1. KAgBiCl5 in C2/c: r2SCAN+rVV10 mean Bader basin volume (K) 22.4 Å³, mean Bader basin volume (Ag) 24.1 Å³, mean Bader basin volume (Bi) 20.5 Å³, mean Bader basin volume (Cl) 33.4 Å³
2. ZrW2O8 (zirconium tungstate) in C2/m: r2SCAN+rVV10 mean Bader basin volume (Zr) 10.1 Å³, mean Bader basin volume (W) 10.6 Å³, mean Bader basin volume (O) 15.7 Å³
3. W2EuCsO8 in C2/c: r²SCAN mean Bader basin volume (Cs) 28.8 Å³, mean Bader basin volume (Eu) 15.2 Å³, mean Bader basin volume (W) 9.2 Å³, mean Bader basin volume (O) 13.4 Å³
4. H-type lanthanum pyrosilicate: r²SCAN mean Bader basin volume (La) 18.2 Å³, mean Bader basin volume (Si) 2.8 Å³, mean Bader basin volume (O) 15.3 Å³
5. PrNO5H2 in P21: r2SCAN+rVV10 mean Bader basin volume (Pr) 16.6 Å³, mean Bader basin volume (N) 5.2 Å³, mean Bader basin volume (H) 2.0 Å³, mean Bader basin volume (O) 13.6 Å³
6. AuAgMgBa2 in P4/nmm: r²SCAN mean Bader basin volume (Ba) 33.4 Å³, mean Bader basin volume (Mg) 10.8 Å³, mean Bader basin volume (Ag) 50.8 Å³, mean Bader basin volume (Au) 45.6 Å³
7. Ir2SmBa3O9 in P63/mmc: r²SCAN mean Bader basin volume (Ba) 23.1 Å³, mean Bader basin volume (Sm) 14.3 Å³, mean Bader basin volume (Ir) 11.2 Å³, mean Bader basin volume (O) 13.1 Å³
8. TiMo5Si2 in P-4m2: r²SCAN mean Bader basin volume (Ti) 9.4 Å³, mean Bader basin volume (Mo) 15.3 Å³, mean Bader basin volume (Si) 15.4 Å³
9. InCd2CuSe4 in Cm: r2SCAN+rVV10 mean Bader basin volume (Cu) 16.0 Å³, mean Bader basin volume (Cd) 21.7 Å³, mean Bader basin volume (In) 21.6 Å³, mean Bader basin volume (Se) 32.2 Å³
10. Al5InTi6 in Immm: r²SCAN mean Bader basin volume (Ti) 13.1 Å³, mean Bader basin volume (In) 25.4 Å³, mean Bader basin volume (Al) 18.9 Å³
11. Ir4Sc4Y5 in I4/m: r²SCAN mean Bader basin volume (Y) 18.1 Å³, mean Bader basin volume (Sc) 13.5 Å³, mean Bader basin volume (Ir) 37.6 Å³
12. BiPt4P in C2/m: r²SCAN mean Bader basin volume (Pt) 18.4 Å³, mean Bader basin volume (Bi) 20.3 Å³, mean Bader basin volume (P) 11.8 Å³
13. HgK2Si4O10 in P-1: r²SCAN mean Bader basin volume (K) 20.1 Å³, mean Bader basin volume (Hg) 21.9 Å³, mean Bader basin volume (Si) 2.8 Å³, mean Bader basin volume (O) 17.7 Å³
14. Nd(OH)3 (neodymium trihydroxide) in P63/m: r²SCAN mean Bader basin volume (Nd) 15.5 Å³, mean Bader basin volume (O) 14.1 Å³, mean Bader basin volume (H) 3.1 Å³
15. VCo2Si in P4/mmm: r²SCAN mean Bader basin volume (Co) 12.1 Å³, mean Bader basin volume (V) 10.2 Å³, mean Bader basin volume (Si) 9.0 Å³
16. PdCoTiZr in P4mm: r²SCAN mean Bader basin volume (Zr) 15.3 Å³, mean Bader basin volume (Ti) 9.8 Å³, mean Bader basin volume (Co) 17.3 Å³, mean Bader basin volume (Pd) 20.9 Å³
17. Co6YAs4 in P-6m2: r²SCAN mean Bader basin volume (Y) 13.7 Å³, mean Bader basin volume (Co) 11.3 Å³, mean Bader basin volume (As) 16.2 Å³
18. In3AsS2 in Immm: r²SCAN mean Bader basin volume (In) 19.3 Å³, mean Bader basin volume (As) 26.2 Å³, mean Bader basin volume (S) 25.4 Å³
19. C12H4Cl4S4 in P21/c: r2SCAN+rVV10 mean Bader basin volume (C) 9.9 Å³, mean Bader basin volume (H) 5.6 Å³, mean Bader basin volume (S) 22.9 Å³, mean Bader basin volume (Cl) 28.4 Å³
20. InPd2Sc6 in Immm: r²SCAN mean Bader basin volume (Sc) 15.6 Å³, mean Bader basin volume (Pd) 30.9 Å³, mean Bader basin volume (In) 40.9 Å³
21. NaGeSbO5 in Pna21: r²SCAN mean Bader basin volume (Na) 9.9 Å³, mean Bader basin volume (Ge) 7.7 Å³, mean Bader basin volume (Sb) 8.8 Å³, mean Bader basin volume (O) 16.3 Å³
22. In2PtZr6 in P-62m: r²SCAN mean Bader basin volume (Zr) 19.0 Å³, mean Bader basin volume (Pt) 28.5 Å³, mean Bader basin volume (In) 29.2 Å³
23. MgSr3SiN4 in Pnna: r²SCAN mean Bader basin volume (Sr) 18.1 Å³, mean Bader basin volume (Mg) 5.4 Å³, mean Bader basin volume (Si) 3.7 Å³, mean Bader basin volume (N) 19.9 Å³
24. SnMnS3 in Pnma: r2SCAN+rVV10 mean Bader basin volume (Mn) 9.3 Å³, mean Bader basin volume (Sn) 21.2 Å³, mean Bader basin volume (S) 23.3 Å³